DFT (LDA) run on Al2PSb (R3m) finished: unit cell volume (hexagonal axes) = 291.7 Å³, number of formula units Z = 3
DFT-r2SCAN run on KCsSe (P4/nmm) finished: unit-cell volume = 240.3 Å³, number of atoms in the cell = 6
DFT-r2SCAN run on NbCoB (P21/m) finished: volume of the conventional unit cell (Z = 6) = 196.7 Å³
PET-OMAD-S (machine-learned potential) run on KF (potassium fluoride) (Fm-3m) finished: unit cell volume = 149.7 Å³, number of formula units Z = 4, volume per atom = 18.71 Å³